Simulation summary

Crystal; Symmetry; Case; Functional; Remark; Result
O₄RhTa; I4₁md, #109; (100) face, O-terminated, with RhTaO₂ beneath, from the bulk band edges; HSE; -; surface electron affinity 4.77 eV
MgZnTe2; P3m1; at 300 K; r²SCAN+rVV10; -; "lattice thermal conductivity within one 100 nm grain (a) 5.0 W/(m K); lattice thermal conductivity within one 100 nm grain (b) 5.0 W/(m K); lattice thermal conductivity within one 100 nm grain (c) 3.8 W/(m K)"
DyCrTeO6; P-31c; -; r²SCAN+U; -; "nearest neighbours (Te–O) 1.93 Å; nearest neighbours (Cr–O) 1.99 Å; nearest neighbours (Dy–O) 2.30 Å"
ZnO(0001) covered by LaOs₂; -; -; r²SCAN; -; interface energy -4.59 J/m²
CsNa₂Se₄V; I-42m, #121; -; r²SCAN+rVV10; -; "electron mass (in the ab plane) 1.4 m_e; electron mass (along c) 0.98 m_e"
amorphous Ti88Hf12 oxide; -; -; r²SCAN+rVV10; "a learned potential made the glass; this method failed its lab check; its conductivities tend to be low"; "Allen-Feldman thermal conductivity (100 K) 0.477 W/(m K); Allen-Feldman thermal conductivity (150 K) 0.716 W/(m K); Allen-Feldman thermal conductivity (200 K) 0.894 W/(m K); Allen-Feldman thermal conductivity (250 K) 1.02 W/(m K); Allen-Feldman thermal conductivity (400 K) 1.23 W/(m K); Allen-Feldman thermal conductivity (500 K) 1.30 W/(m K)"
In11Se16; P-4m2; -; r²SCAN+rVV10; -; nearest neighbours (In–Se) 2.60 Å
B₃BeMn₄; Imm2, #44; -; r²SCAN; -; formation energy -0.33 eV/atom
GePrTi; P4/nmm, #129; -; r²SCAN; -; "states at the Fermi level per eV per atom of its element (Pr 5d) 0.56; states at the Fermi level per eV per atom of its element (Ti 3d) 0.70; states at the Fermi level per eV per atom of its element (Ge 4s) 0.007; states at the Fermi level per eV per atom of its element (Ge 4p) 0.11"
CaFe₁₀O₁₆; C222₁, #20; -; r²SCAN+U; -; bulk modulus 172 GPa
MnO₂; P4₂/m, #84; -; r²SCAN+U; -; "vibrational free energy (50 K) 83 meV/atom; vibrational free energy (100 K) 83 meV/atom; vibrational free energy (200 K) 78 meV/atom; vibrational free energy (298 K) 68 meV/atom; vibrational free energy (600 K) 3 meV/atom; vibrational free energy (1000 K) -136 meV/atom"
Cs₂F₆Pb; P-3m1, #164; -; HSE; -; calculated band gap 5.80 eV
SSc₂; P-3m1, #164; +2.4% uniaxial strain along [1-100]; GGA-PBEsol; -; lowest optical phonon at the zone centre (negative if imaginary) 178.7 cm⁻¹
KH4C2PO6; P21; -; r²SCAN; -; distance to the next valence band 0.00 eV
Cr₂GaSe₈V₂; Imm2, #44; -; r²SCAN; -; "quadrupole coupling size (Cr) 4.36 MHz; highest NQR line (Cr) 2.26 MHz; field gradient Vzz (V) 1.16 ×10²¹ V/m²; field gradient's asymmetry (V) 0.27; quadrupole coupling size (V) 1.46 MHz; highest NQR line (V) 0.311 MHz"
PaGeO4Br; C2/m; -; HSE; -; calculated band gap 3.05 eV
CrH₈Na₆; Fm-3m, #225; -; HSE; -; calculated gap of one spin 4.80 eV
Br₂In; Pnna, #52; (001) face, 10.3 Å film; PET-MAD-S 1.6 (machine-learned potential); -; surface energy 0.06 J/m2
AgBaGaZn₂; I4mm, #107; -; HSE; -; volume 23.3 Å³/atom
CoMn₂O₆; C2/m, #12; at 300 K; r²SCAN+U+rVV10; -; "median speed (heat carriers along the best direction) 4.5 km/s; median lifetime (heat carriers along the best direction) 16 ps"
IrRh₂Ti₃; P4/mmm, #123; hafnium-on-titanium substitution (next to 4 Ir, 4 Rh and 4 Ti), 1 in 12; r²SCAN; -; "lattice constant a 2.954 Å; lattice constant c 10.30 Å; mean distance from the doped site to its 12 nearest neighbours 2.849 Å; change in volume per atom 1.432 %"
GdLiSn; P6₃mc, #186; -; HSE; -; calculated band gap 0.00 eV
Rb₃Se₆U₂Y; C2/m, #12; -; r²SCAN+rVV10; -; "energy above hull 3 meV/atom; cohesive energy 4.68 eV/atom; density 5.68 g/cm³"
Ru; Fmm2, #42; -; PET-OMAD-S (machine-learned potential); -; energy relative to the hcp structure 151.4 meV/atom
AgGeS₃Sc; Cmcm, #63; -; r²SCAN shifted to the HSE06 gap; -; "calculated onset above band gap 0.35 eV; onset of direct absorption at 10 per μm 2.29 eV; direct absorption at 589 nm 3.8 per μm; efficiency of an ideal solar cell 0.5 μm thick by direct absorption 19.7 %"
Pnma Ru4Si3(010) on P6322 BaAl2O4(10-10); -; -; r²SCAN+rVV10; this method failed a lab check: work of separation; work of separation 1.47 J/m²
Zr3TiTe12; Cm; -; r²SCAN+D3(BJ); -; "density of states within about 0.4 eV of the Fermi level 0.283 states/eV per atom; energy of mixing from ZrTe3 and TiTe3 in the P21/m structure 6.010 meV/atom"
AuZn₃; Pmmn, #59; -; r²SCAN; -; "wavelength (dip in reflectance) 740 nm; reflectance (dip in reflectance) 61 %"
Ni₄O₅Zn; Immm, #71; at 300 K; r²SCAN+U; -; "lattice thermal conductivity within one 100 nm grain (a) 12 W/(m K); lattice thermal conductivity within one 100 nm grain (b) 10 W/(m K); lattice thermal conductivity within one 100 nm grain (c) 8.1 W/(m K)"
HfO₆Sr₂Zr; Fm-3m, #225; -; r²SCAN; -; "energy above hull 45 meV/atom; cohesive energy 6.85 eV/atom; density 6.36 g/cm³; formation energy with spin-orbit coupling -3.577 eV/atom"
monoclinic HfO₂; P2₁/c, #14; calcium-on-hafnium substitution next to a sulfur-on-oxygen substitution; r²SCAN; Ca_Hf–S_O(+4) may not be converged; transition level above valence band (+4/+2) 0.60 eV
O₂RaTl₂; R-3m, #166; -; r²SCAN+rVV10 shifted to the HSE06 gap; -; "refractive index at long wavelengths 2.59; electronic permittivity 6.71; refractive index at 589 nm 2.89; birefringence at long wavelengths 0.082; birefringence at 589 nm 0.185; onset of direct absorption at 1 per μm 2.33 eV"